At the PBEsol+DMFT level, hexagonal trinickel nitride (Ni3N) (ε = -3% along [11-20], all other strain components zero) shows a γ of 7.568 mJ/(mol K²).
When PbBr2 (Pnma) at ambient pressure is measured, the heat capacity is 80.12 J/(mol K) (298 K). When PbBr2 (orthorhombic, Pnma) at ambient pressure is measured, the standard entropy is 161.5 J/(mol K) (298 K). At the DFT-r2SCAN level, cotunnite-type plumbous bromide (PbBr2) (P = 4 GPa) shows a wavenumber of the lowest-lying optical phonon at the Brillouin zone centre (negative if imaginary) of 28.16 cm-1, a mean linear thermal expansivity at room temperature of 16.38 10⁻⁶/K, an average Grüneisen parameter at room temperature of 1.580, a Cp(300 K) of 75.15 J/(mol K) and a 298.15 K entropy of 145.56 J/(mol K).
At the DFT-r2SCAN level, HfScZn4 [Pmmm, orthorhombic] shows an E_above_hull of 9 meV atom⁻¹, a cohesive energy (E_coh) of 3.05 eV/atom, a density of states at the Fermi level of 0.63 per eV per atom, an unenhanced Sommerfeld coefficient γ of 8.88 mJ/(mol K²), a ρ of 8.02 g/cm3 and a ΔEf with SOC of -0.339 eV/atom.
At the r²SCAN+rVV10 level, BeMgTe2 [I-42d, tetragonal] shows a CV at 50 K of 31.2 J/(mol K), a CV at 100 K of 54.4 J/(mol K), a CV at 200 K of 79.2 J/(mol K), a CV at 298 K of 88.8 J/(mol K), a CV at 600 K of 96.8 J/(mol K) and a CV at 1000 K of 98.8 J/(mol K).
According to DFT-r2SCAN, Ag2Al3Ba [C2/m, monoclinic] has an E_above_hull of 102 meV atom⁻¹, a cohesive energy (E_coh) of 3.28 eV/atom, a density of states at the Fermi level of 0.34 per eV per atom, an unenhanced Sommerfeld coefficient γ of 4.86 mJ/(mol K²) and a ρ of 5.26 g/cm3.
According to r²SCAN+rVV10, ScSiTe3 [P-31m] has a vibrational entropy at 50 K of 30.0 J/(mol K), a vibrational entropy at 100 K of 76.0 J/(mol K), a vibrational entropy at 200 K of 143.0 J/(mol K), a vibrational entropy at 298 K of 187.5 J/(mol K), a vibrational entropy at 600 K of 271.5 J/(mol K) and a vibrational entropy at 1000 K of 334.5 J/(mol K).
According to PBEsol+DMFT, Fe9ZnCd2 [Cmmm] has a γ of 158.4 mJ/(mol K²).
At the PBEsol+DMFT level, Hf2Ni2Zn3 [C2/m, monoclinic] shows a γ of 11.172 mJ/(mol K²).